First-principles data

| crystal | space group | case | method | calculated E_gap [eV] |
|---|---|---|---|---|
| Sc2Sb2Se3Te3 | Pm, no. 6 | at 1 GPa | HSEsol | 0.61 |
| Ba2Cu(OH)6 | P21/c, no. 14 | - | DFT (r2SCAN) | 1.94 |
| Eu2HI2F | P-4m2, no. 115 | - | hybrid DFT (HSE06) | 2.96 |
| SrNiH6 (strontium nickel hydride) | R-3m, no. 166 | - | hybrid DFT (HSE06) | 2.97 |